Simulation summary

With r²SCAN, we obtain for Ru$_3$PtGa$_4$ in Pmmm a calculated band gap of 0.00 eV.

With HSE, we obtain for GdAg$_6$O$_8$Cl in Fm$\bar{3}$m a calculated band gap of 0.00 eV.

With DD-r2SCANH with spin-orbit coupling, we obtain for Be$_2$GeS$_4$ in Pmn2$_1$ a calculated band gap of 3.65 eV.

With HSE12s, we obtain for Eu$_3$Mg$_2$Cu$_2$P$_4$ in P$\bar{3}$m1 (remark: doubtful) a calculated band gap of 0.45 eV.

Calculations on InBr2Cl in Cm with HSE yield a calculated band gap of 3.90 eV.

Calculations on Cu$_8$In in P$\bar{3}$1m with r²SCAN yield a calculated band gap of 0.00 eV.

Calculations on RbSbH$_2$Cl$_8$ in P$\bar{1}$ with HSE yield a calculated band gap of 3.39 eV.

With r2SCAN+rVV10, we obtain for TlSbSe$_2$ in C2/c a calculated band gap of 0.70 eV. Experimentally, TlSbSe2 (monoclinic, P21) has a band gap of 0.82 eV (single crystal).